Computed values

| compound | space group | system | theory | distance from Pb to its farthest first-shell neighbor [angstrom] | volumetric strain [%] |
|---|---|---|---|---|---|
| Pb2SnZnS4 | Pm | at 8 GPa | HSE06 | 3.329 | -20.02 |